First-principles data

1. luzonite AlGa3As4: PBE volume of the unit cell 191.0 Å³, number of atoms in the cell 8
2. MgZrCo2 (space group Fm-3m): r2SCAN unit cell volume (16 atoms) 229.5 Å³
3. TiWMoSi6 (space group Fmm2): r2SCAN+SOC unit cell volume (Z = 4) 488.5 Å³
4. Nb3W2Mo (space group P2/m): PET-OMat-S (machine-learned potential) cell volume V (Z = 1) 102.4 Å³
5. Zr2FePd (space group P4/mmm): HSE06 (remark: doubtful) cell volume V (4 atoms) 72.68 Å³
6. half-Heusler HfPdSn (space group F-43m): PET-OMat-S (machine-learned potential) cell volume (Z = 4) 257.3 Å³, volume per atom 21.44 Å³
7. Zn3(PO4)2 (space group P-1): r2SCAN conventional cell volume 145.3 Å³, number of formula units Z 1
8. ScRh6Ga5 (space group Cmmm): r2SCAN cell volume V 334.3 Å³, number of atoms in the cell 24
9. Tl3PuS3 (space group P2_1/m): r2SCAN+rVV10 unit cell volume (14 atoms) 409.5 Å³
10. CuPtO3 (space group R-3): r2SCAN unit-cell volume (hexagonal axes, 30 atoms) 322.0 Å³
11. YNi2In (space group Pmma): r2SCAN unit-cell volume 141.0 Å³, number of atoms in the cell 8
12. Cu2TlSe2 (space group I4/mmm): PBEsol cell volume V (Z = 2) 202.0 Å³
13. CdSeO4 (space group Cmcm): MACE-MPA-0 (machine-learned potential) volume of the unit cell 368.2 Å³, number of formula units Z 4
14. CaAuGa6 (space group P4/mmm): PBEsol unit cell volume 156.7 Å³, number of atoms in the cell 8
15. NaBC (space group P63/mmc): LDA cell volume 54.43 Å³, number of formula units Z 2
16. 2H-SiC: optB86b-vdW cell volume 41.85 Å³, number of formula units Z 2
17. Sr2MgAl3 (space group Cm): r2SCAN volume of the unit cell (Z = 2) 322.5 Å³
18. MgFeGaS4 (space group I-4): r2SCAN conventional cell volume (Z = 2) 312.8 Å³, volume per atom 22.34 Å³
19. WMoS3Se (space group Cm): r2SCAN+D3(BJ) cell volume V 222.8 Å³, number of formula units Z 2
20. LiAl2S3I (space group Cm): PET-MAD-S 1.6 (machine-learned potential) conventional cell volume 332.2 Å³, number of formula units Z 2
21. RbZnAs (space group P63/mmc): PET-OMat-S (machine-learned potential) conventional cell volume 177.3 Å³, number of atoms in the cell 6, volume per atom 29.55 Å³
22. VCuGa2 (space group P4/mmm): r2SCAN+D3(BJ)-ATM conventional cell volume 52.76 Å³, number of atoms in the cell 4
23. Mn3Pt2Fe3 (space group R-3m): r2SCAN (remark: not the ground state) unit-cell volume (hexagonal axes, 24 atoms) 334.4 Å³, volume per atom 13.93 Å³
24. C49 TiSi2: PBEsol unit cell volume (Z = 4) 167.6 Å³